Calculated properties

compound	space group	method	result
tetragonal SbSO	I4/mmm	LDA	unit cell volume (Z = 4) 203.3 Å³; volume per atom 16.94 Å³
monoclinic LiGeBiSe3	Pm	PET-MAD-S 1.6 (machine-learned potential)	volume of the conventional unit cell (12 atoms) 292.2 Å³
rhombohedral Ga2ZnNi4La	R-3m	r2SCAN	unit cell volume (hexagonal axes) 357.8 Å³; number of atoms in the cell 24
rhombohedral SnCdPb2Te4	R-3m	HSE06	cell volume (hexagonal axes, 24 atoms) 773.5 Å³; volume per atom 32.23 Å³